First-principles data

MgZn3S2Se2 (Amm2)
functional: DFT-HSE06
calculated VBM–CBM gap: 2.88 eV

La3Pt8Sn (R3m)
functional: DFT-r2SCAN
electronic density of states at the Fermi level N(EF): 0.55 per eV per atom